Computed values

Within r2SCAN+rVV10, trigonal Ba2 Bi6 Pt1 [P-3m1] is found to have a resistivity times mean free path along worst axis of 29.0 ×10⁻¹⁶ Ω m². BaZn3F9 [P6/mmm] was studied in r2SCAN, where its reflectance (450 nm) equals 2 %, its reflectance (550 nm) equals 2 %, its reflectance (633 nm) equals 2 % and its reflectance (650 nm) equals 4 %. Within r2SCAN+U, trigonal Ag1 Ni1 O6 Pu1 [P-31c] is found to have a nearest neighbours (Pu–O) of 2.00 Å, a nearest neighbours (Ni–O) of 2.01 Å and a nearest neighbours (Ag–O) of 2.20 Å. tetragonal Ba2ZnN2(001) on loellingite FeAs2(101) was studied in r2SCAN+rVV10 with HSE06 band edges, where its valence offset (film less substrate) equals -0.72 eV and its conduction offset (film less substrate) equals -0.86 eV.